Simulation summary

[rVV10] AsPSe₈Y₂ [C2, No. 5]: Y-site bond length averaged over the 6 nearest neighbours = 2.974 Å